## tetragonal AgBiMg in P4/nmm
MACE-MPA-0 (machine-learned potential) results
unit-cell volume: 143.6 Å³
number of atoms in the cell: 6

## zircon-type AsDyO4
r2SCANh results
unit-cell volume: 311.0 Å³
number of atoms in the cell: 24
volume per atom: 12.96 Å³

## NbRu2Al in Fm-3m
PBE results
unit cell volume: 236.3 Å³
number of formula units Z: 4

## HfGeTe in P4/nmm
r2SCAN results
volume of the conventional unit cell: 142.5 Å³
number of atoms in the cell: 6

## orthorhombic BiI2S2Sb in Pmc21
PET-OMat-S+D3(BJ) (machine-learned potential) results
unit cell volume: 352.6 Å³
number of formula units Z: 2

## Sr2TiRuO6 in I4/m
SevenNet-l3i5 (machine-learned potential) results
cell volume (Z = 2): 247.4 Å³

## tetragonal ordered GaP0.4Sb0.6 in I-4m2
PET-OMat-S+D3(BJ) (machine-learned potential) results
volume of the conventional unit cell (20 atoms): 503.0 Å³
volume per atom: 25.15 Å³

## monoclinic Hf2O6Ti in C2/c
HSEsol results
cell volume: 387.4 Å³
number of atoms in the cell: 36
volume per atom: 10.76 Å³

## orthorhombic As3B4Bi5In4 in Pmm2
PBE+D3 results
unit cell volume (16 atoms): 413.5 Å³

## cubic AgCl6CsFrTl in F-43m
r2SCAN results
conventional cell volume (40 atoms): 1202 Å³

## triclinic AsF7RbSb in P-1
r2SCAN+D3 results
conventional cell volume: 342.8 Å³
number of atoms in the cell: 20

## Pt7In3 in C2/m
SevenNet-0 (machine-learned potential) results
unit cell volume: 340.4 Å³
number of atoms in the cell: 20

## monoclinic B6CuS2Si in C2/m
r2SCAN+rVV10 results
volume of the unit cell: 462.8 Å³
number of formula units Z: 4

## V2Ni7 in C2/m
r2SCAN results
conventional cell volume: 194.6 Å³
number of atoms in the cell: 18

## cubic Ir6PSc2 in Fm-3m
r2SCAN results
cell volume V: 557.3 Å³
number of formula units Z: 4
volume per atom: 15.48 Å³

## Ti2Co3Sn2 in P-4m2
r2SCAN results
unit cell volume (7 atoms): 106.8 Å³

## monoclinic In3S2SbSe4 in Cm
PET-MAD-S 1.6+D3(BJ) (machine-learned potential) results
unit cell volume (Z = 2): 506.1 Å³

## trigonal BC2Zr6 in P-31m
rMS-RPBEl results
unit cell volume (9 atoms): 161.6 Å³
volume per atom: 17.96 Å³

## orthorhombic Li2O3Ti in Cmmm
SevenNet-0 (machine-learned potential) results
unit cell volume (Z = 2): 114.5 Å³

## orthorhombic LiMnP in Pnma
r2SCAN results
cell volume (12 atoms): 194.6 Å³

## B2NAs in P-4m2
WC results
unit cell volume (4 atoms): 38.27 Å³

## orthorhombic CuGaSSe in I212121
PET-MAD-S 1.6 (machine-learned potential) results
unit cell volume: 322.8 Å³
number of atoms in the cell: 16
volume per atom: 20.18 Å³

## cubic BiLi3
SevenNet-0 (machine-learned potential) results
unit cell volume (16 atoms): 301.1 Å³

## bcc Pb
r2SCAN results
cell volume: 62.26 Å³
number of atoms in the cell: 2
volume per atom: 31.13 Å³